First-principles data

DFT-r2SCAN gives C1 Ga1 Lu3 (Pm-3m, #221) a cell volume (Z = 1) of 103.0 Å³.
DFT-r2SCAN gives In2 Pd11 Ti7 (Imm2, #44) a unit cell volume of 1267 Å³, a number of formula units Z of 4 and a volume per atom of 15.84 Å³.
DFT-PBE gives B3 N8 P3 (P-6, #174) a unit cell volume of 118.4 Å³ and a number of formula units Z of 1.
DFT-PBEsol gives C13H11Br2N2Sb (Cm) a volume of the unit cell of 766.1 Å³ and a number of formula units Z of 2.
SOGGA11 predicts that Ge1 Si3 Sn1 (C2/m, #12) has a volume of the unit cell of 460.2 Å³ and a number of atoms in the cell of 20.
DFT-r2SCAN predicts that RbNb4Cl11 (Pmma) has a conventional cell volume of 761.3 Å³ and a number of atoms in the cell of 32.
RPBE predicts that B1 PbSe has a volume of the conventional unit cell of 248.3 Å³ and a number of atoms in the cell of 8.
PBE+D3 predicts that AgInI4 (P2/m) has a cell volume V of 217.1 Å³ and a number of formula units Z of 1.
DFT-PBE gives rock-salt SnAs a volume of the unit cell of 195.5 Å³ and a number of formula units Z of 4.
vdW-DF3-opt1 predicts that Al1 Li1 S2 (R3m, #160) has a volume of the unit cell (hexagonal axes, 12 atoms) of 205.5 Å³ and a volume per atom of 17.12 Å³.
SevenNet-0 (machine-learned potential) gives Na3CrO4 (I-42m) a unit-cell volume (16 atoms) of 244.1 Å³.
r2SCAN+rVV10 predicts that Mo2 P2 Sb3 (P1, #1) has a cell volume (70 atoms) of 1512 Å³.
r2SCAN+rVV10 gives P3 Sb1 Sn2 Zn2 (C2, #5) a unit-cell volume of 389.0 Å³ and a number of formula units Z of 2.
GFN1-xTB (tight binding) predicts that InGa2Al3P6 (R3) has a volume of the conventional unit cell (hexagonal axes) of 807.3 Å³ and a number of atoms in the cell of 36.
DFT-r2SCAN predicts that Ag1 Cu1 Ga1 Mg3 Y3 (P-6, #174) has a volume of the conventional unit cell (Z = 1) of 202.3 Å³.
DFT-PBEsol gives Zn2CdO3 (Cmc21) a unit cell volume of 312.7 Å³ and a number of atoms in the cell of 24.